Calculated properties

Crystal & Space group & Theory & Result \\
\hline
In$_5$AlAs$_5$P & Pmm2 & GGA-PBEsol & cell volume (Z = 1) 321.3 Å³ \\
CsIn2ZrCl8 & P-1 & r2SCAN+rVV10 & cell volume 368.0 Å³; number of atoms in the cell 12; volume per atom 30.67 Å³ \\